Calculated properties

compound  space group  case  experiment  functional  remark  result
L12 Ni3Ge  Pm-3m  -  -  r2SCAN+rVV10  -  magnetic moment 0.0 μB per atom
HfV2Ga4(101) surface  #139  8.0 Å thin film  -  r2SCAN+D3(BJ)-ATM+SOC  doubtful: it includes the strain energy of another functional's geometry  surface energy 1.9 J/m²
chalcopyrite CuAlS2  I-42d  -  band gap 3.49 eV (chalcopyrite, 300 K, direct, electroreflectance)  GGA-PBEsol  -  calculated band gap 1.8 eV
Sr5InAl8  R-3m  -  -  r²SCAN  -  interband ε2 (0.5 eV) 43; interband ε2 (0.75 eV) 40; interband ε2 (1 eV) 43; interband ε2 (1.25 eV) 27; interband ε2 (1.5 eV) 21; interband ε2 (2 eV) 21
CaTiPt2Sn  #119  -  -  LDA  -  density of states within about 0.2 eV of the Fermi level 0.722 states/eV per atom
Al6As5Sb  #156  -  -  GGA-PBEsol  doubtful  mean electronic relative permittivity 9.987; mean lattice thermal conductivity at 300 K 29.63 W/(m K); lattice thermal conductivity across the c axis at 300 K 35.14 W/(m K); lattice thermal conductivity along the c axis at 300 K 18.61 W/(m K); mean lattice thermal conductivity at 300 K with a single isotope of each element 29.81 W/(m K); long-wavelength refractive index (mean over directions) 3.160
Bi2Se3  #11  electron transport  -  HSE06 with spin–orbit coupling  -  Seebeck coefficient at 300 K (doping 1e+18 per cm³) -300 μV/K; Seebeck coefficient at 300 K (doping 1e+19 per cm³) -152 μV/K; Seebeck coefficient at 300 K (doping 1e+20 per cm³) -94 μV/K
Y12Pd5In  Immm  -  -  r²SCAN  -  mean Bader basin volume (Y) 21.9 Å³; mean Bader basin volume (Pd) 33.3 Å³; mean Bader basin volume (In) 47.9 Å³
Heusler Fe2TiGa  -  -  -  the RPA on formation and cohesion (on r2SCAN's orbitals)  -  cohesive energy by the RPA 4.23 eV per atom
Ni3AuBi8  R-3  -  -  r²SCAN  -  absorption of a small sphere in water (400 to 700 nm) 11 μm²/μm³; absorption of a small sphere in water (700 to 1350 nm) 3.0 μm²/μm³
BaHfSe3  #2  -  -  r2SCAN+rVV10  -  energy above hull 43 meV/atom; cohesive energy 5.30 eV/atom; density 6.48 g/cm³; formation energy with spin-orbit coupling -1.899 eV/atom
RuCo2Cu2Al5  #38  -  -  r²SCAN  -  formation energy -0.5 eV per atom
Gd6IrCl11  #12  -  -  r2SCAN+rVV10  -  formation energy -2.3 eV per atom
Zr2NbTaN4  Pmm2  -  -  HSE  -  volume 11 Å³ per atom
La2InGe2  #127  -  -  r²SCAN  -  resistivity at 300 K (a) 94 μΩ cm; resistivity at 300 K (c) 38 μΩ cm
K2MoO2(P2O7)  C2/c  -  -  r²SCAN  -  rms displacement along one axis at 298 K (K) 0.150 Å; rms displacement along one axis at 298 K (Mo) 0.103 Å; rms displacement along one axis at 298 K (P) 0.105 Å; rms displacement along one axis at 298 K (O) 0.133 Å